compound, symmetry, functional, "refractive index (589 nm, 20° from c)", refractive index n_b at 589 nm, refractive index at 589 nm for light polarized at 31° to a
Ca4LuO(BO3)3, Cm, r2SCAN shifted to the HSE06 gap, 1.72, 1.74, 1.75